Computed values

SnGeSi$_{6}$O$_{16}$ in C2 by GGA-PBEsol → volume of the unit cell 725.6 Å³, number of formula units Z 2
C$_{10}$H$_{8}$I$_{2}$N$_{2}$Zn in C2/c by r2SCAN+rVV10 → volume of the unit cell (92 atoms) 1271 Å³, volume per atom 13.81 Å³
Ir$_{4}$V$_{2}$Ti$_{2}$ScY in C222 by MACE-MPA-0 (machine-learned potential) (remark: doubtful: it relaxed to a cell whose proportions differ from the given one's by over 8%) → volume of the unit cell (20 atoms) 366.0 Å³
tantalum molybdenum silicide (TaMoSi) in P-62m by MS2 → volume of the unit cell (Z = 3) 135.9 Å³
rubidium cesium indium selenide (RbCsIn$_{2}$Se$_{4}$) in P-6m2 by r²SCAN → volume of the unit cell 237.9 Å³, number of formula units Z 1
intermetallic Ti$_{3}$Co$_{3}$RuAl in C222$_{1}$ by PET-OMat-S (machine-learned potential) → volume of the unit cell (Z = 4) 424.8 Å³
intermetallic Ba$_{2}$Rh$_{3}$ in Cmce by r²SCAN → volume of the unit cell (20 atoms) 488.2 Å³
h-BN in P6$_{3}$/mmc by DFT-LDA → volume of the unit cell (Z = 2) 34.55 Å³
hafnium zirconium titanium sulfide (HfZr$_{2}$TiS$_{8}$) in P-4m2 by GGA-PBE → volume of the unit cell 241.5 Å³, number of formula units Z 1
TlVF6 in R-3m by r²SCAN → volume of the unit cell (hexagonal axes, Z = 3) 369.7 Å³
westerveldite (FeAs) by GGA-PBE → volume of the unit cell (Z = 4) 108.2 Å³
intermetallic Ta$_{6}$Ir$_{2}$Pt$_{5}$Sn$_{7}$ in P1 by r²SCAN → volume of the unit cell (20 atoms) 418.8 Å³
osmium germanide (OsGe) in P2$_{1}$3 by r²SCAN → volume of the unit cell (8 atoms) 117.9 Å³
intermetallic AgAl$_{5}$ in P-3m1 by OFR2 → volume of the unit cell 96.09 Å³, number of formula units Z 1
Zr$_{2}$Y$_{4}$CN$_{5}$ in C2/m by HSE → volume of the unit cell (Z = 2) 330.7 Å³
copper indium antimonide (Cu$_{2}$InSb$_{2}$) in P-3m1 by OFR2 → volume of the unit cell 108.6 Å³, number of atoms in the cell 5